Computed values

With r²SCAN+U, we obtain for cubic Cs2CuFeF6 (space group Fm-3m, no. 225) a unit cell volume of 632.0 Å³ and a number of formula units Z of 4. With r2SCAN, we obtain for Na3Fe4O8 (space group P1) a unit cell volume (15 atoms) of 214.7 Å³ and a volume per atom of 14.31 Å³. With r²SCAN+D4, we obtain for LuAgTeSe (space group P212121) a unit cell volume (16 atoms) of 416.2 Å³. With r²SCAN+D4, we obtain for rhombohedral P8O15 (space group R3, no. 146) a unit cell volume (hexagonal axes, Z = 3) of 990.1 Å³.